Calculations on VZr2Pt2S10 (P-3m1) with PBEsol+DMFT yield an electronic heat capacity coefficient γ of 55.16 mJ/(mol K²).
Calculations on Ta2Zr2VN5 (P-6m2) with PBEsol+DMFT yield an electronic heat capacity coefficient γ of 10.92 mJ/(mol K²).